Simulation summary

Q: What does DFT (r2SCAN) give for trigonal Cr2S3?
A: The phonon free energy at 50 K is 47 meV/atom, the phonon free energy at 100 K is 46 meV/atom, the phonon free energy at 200 K is 36 meV/atom, the phonon free energy at 298 K is 16 meV/atom, the phonon free energy at 600 K is -85 meV/atom and the phonon free energy at 1000 K is -276 meV/atom.

Task: estimate the DFT (r2SCAN) result for RhZnIn (space group Cmcm).
Answer: dNN(Rh–Zn) 2.55 Å and dNN(Rh–In) 2.79 Å